crystal	theory	remark	result
c-AlN:Mg ([Mg] = 10^19 cm⁻³, growth temperature 750 °C, anion share 0.7)	VASP (PBEsol)	-	acceptor ionization energy 0.252 eV
aluminum-doped GeO₂ with a dopant concentration of 10^18.3 cm⁻³, annealed at 1100 °C after growth at 1100 °C, an anion share of 0.9 and a hydrogen partial pressure of 10^−0.5 bar	VASP (PBEsol with hybrid band edges)	hydrogen from H2 or its compound with the anion, whichever gives it the lower chemical potential	acceptor ionization energy 0.313 eV
CuAlO₂ doped to 10^19.3 cm⁻³ with magnesium and prepared at a growth temperature of 1060 °C, a copper share of 0 and an anion share of 1	VASP (PBEsol)	-	acceptor ionization energy 0.541 eV; log₁₀(compensating charge density/cm⁻³) 16.54; dopant chemical potential relative to saturation -0.907 eV
silicon alloyed with 6% germanium and grown at 900 °C with 10^18.6 boron atoms per cubic centimeter	HSE (25% exact exchange in Si, 33% in Ge)	-	acceptor ionization energy 0.0271 eV
(Mg, Cl)-codoped CuGaSe₂ (10^19 and 10^18.8 cm⁻³, respectively) grown with copper share 0.1 and anion share 1 at 400 °C	VASP (PBEsol with hybrid band edges)	-	acceptor ionization energy 0.0408 eV; log₁₀(compensating charge density/cm⁻³) 20.51; dopant chemical potential relative to saturation 0.653 eV
AlN, doped with 10^16.2 cm⁻³ Mg and 10^19 cm⁻³ In, grown at 700 °C with anion share 1 and 10^0 bar of hydrogen	VASP (PBEsol with hybrid band edges)	hydrogen from H2 or its compound with the anion, whichever gives it the lower chemical potential	acceptor ionization energy 1.22 eV
GaSe with Zn impurities at 10^18.5 cm⁻³, grown at 900 °C under conditions corresponding to 0.7 on a scale from anion-poor (0) to anion-rich (1)	HSE06 defect energies	-	acceptor ionization energy 0.270 eV
GaN with 30% AlN, doped with 10^15.5 cm⁻³ Mg, grown at 880 °C with anion share 1	VASP (PBEsol with hybrid band edges)	-	acceptor ionization energy 0.736 eV
WSe₂ with Ta impurities at 10^19.3 cm⁻³, grown at 600 °C under conditions corresponding to 0.5 on a scale from anion-poor (0) to anion-rich (1)	HSE06 with charged-cell correction	-	acceptor ionization energy 0.151 eV
solid solution of 10 mol% CdTe in ZnTe, P-doped at a level of 10^18.13 cm⁻³, grown under hydrogen (10^0 bar, 750 °C, anion share 0.6) and thermally annealed at 400 °C	HSE (33% exchange) with PBEsol spin-orbit shift	-	acceptor ionization energy 0.0452 eV
Zn-doped 4H-SiC (10^16.1 cm⁻³) grown at 1600 °C with an anion share of 1	VASP (PBEsol)	-	acceptor ionization energy 0.367 eV; dopant chemical potential relative to saturation 0.360 eV
4H-SiC, doped with 10^16.7 cm⁻³ Mg, grown at 1550 °C with anion share 1 and 10^−1 bar of hydrogen	VASP (PBEsol)	hydrogen from H2 or its compound with the anion, whichever gives it the lower chemical potential	acceptor ionization energy 0.303 eV; dopant chemical potential relative to saturation 0.581 eV
sodium-doped Cu₂O with a dopant concentration of 10^16.1 cm⁻³, annealed at 650 °C after growth at 1100 °C, an anion share of 1 and a hydrogen partial pressure of 10^−2 bar	VASP (PBEsol)	hydrogen from H2 or its compound with the anion, whichever gives it the lower chemical potential	acceptor ionization energy 0.145 eV
GaN–AlN alloy (5% AlN) doped with Mg to 10^15 cm⁻³ and grown at 710 °C at anion share 1	VASP (PBEsol with hybrid band edges)	-	acceptor ionization energy 0.564 eV
magnesium-doped c-GaN with a doping level of 10^16.5 cm⁻³, grown in 10^−1 bar of hydrogen at 1200 °C (anion share 1) and post-annealed at 900 °C	VASP (PBEsol)	hydrogen from H2 or its compound with the anion, whichever gives it the lower chemical potential	acceptor ionization energy 0.127 eV
silicon containing 10^19.55 gallium atoms per cm³ and grown at 1200 °C	HSE (25% exact exchange in Si, 33% in Ge)	-	acceptor ionization energy 0.0513 eV
zinc-doped GaSb with a dopant concentration of 10^19.5 cm⁻³, annealed at 350 °C after growth at 700 °C, an anion share of 1 and a hydrogen partial pressure of 10^−3 bar	HSE (33% exact exchange) with PBEsol spin-orbit shift	-	acceptor ionization energy 0.0106 eV
SnSe with Na impurities at 10^18.8 cm⁻³, grown at 420 °C under conditions corresponding to 1 on a scale from anion-poor (0) to anion-rich (1)	HSE (33% exact exchange)	-	acceptor ionization energy 0.00300 eV
4H-SiC crystal grown in hydrogen (10^−1 bar, 2200 °C, anion share 1) with Al incorporated at 10^20.7 cm⁻³	HSE06 with charged-cell correction	hydrogen from H2 or its compound with the anion, whichever gives it the lower chemical potential	acceptor ionization energy 0.213 eV
MoS2, doped with 10^18.3 cm⁻³ Nb, grown at 480 °C with anion share 0	HSE06 with charged-cell correction	-	acceptor ionization energy 0.167 eV
solid solution of 30 mol% GaN in AlN, Zn-doped at a level of 10^15.5 cm⁻³, grown under hydrogen (10^0 bar, 800 °C, anion share 1) and thermally annealed at 800 °C	VASP (PBEsol with hybrid band edges)	hydrogen from H2 or its compound with the anion, whichever gives it the lower chemical potential	acceptor ionization energy 1.25 eV
Be/Sn co-doped 4H-SiC (N_Be = 10^19.5 cm⁻³, N_Sn = 10^19.5 cm⁻³, T_growth = 1925 °C, anion share = 1)	VASP (PBEsol)	-	acceptor ionization energy 0.293 eV
magnesium-doped CuScO₂ with a dopant concentration of 10^19.3 cm⁻³, annealed at 925 °C after growth at 1100 °C, an anion share of 0.2, a copper share of 1 and a hydrogen partial pressure of 10^−1.5 bar	VASP (PBEsol)	hydrogen from H2 or its compound with the anion, whichever gives it the lower chemical potential	acceptor ionization energy 0.256 eV
SnS with Na impurities at 10^18.6 cm⁻³, grown at 400 °C under conditions corresponding to 0.9 on a scale from anion-poor (0) to anion-rich (1)	HSE (33% exact exchange)	-	acceptor ionization energy 0.00140 eV